DFT results

compound  symmetry  theory  result
HZO  P21/c  MACE-MPA-0+D3(BJ) (machine-learned potential)  unit cell volume (12 atoms) 154.3 Å³
Ag8Cd4HfSi3Te8Se8  C2  r²SCAN+rVV10  unit cell volume (Z = 2) 1818 Å³; volume per atom 28.41 Å³